DFT results

Compound & Space group & Method & Result \\
\hline
Tl3Mg & P63/mmc & DFT-PBE & cell volume (Z = 2) 227.0 Å³; volume per atom 28.37 Å³ \\
V3Zn4 & P2_1/m & DFT-r2SCAN & unit cell volume 194.3 Å³; number of formula units Z 2 \\
Al3InS6 & Cm & DFT-HSE06 & unit-cell volume 515.8 Å³; number of formula units Z 2 \\
monocalcium aluminate (CaAl2O4) & P2_1/m & DFT-PBEsol & unit-cell volume (14 atoms) 144.5 Å³ \\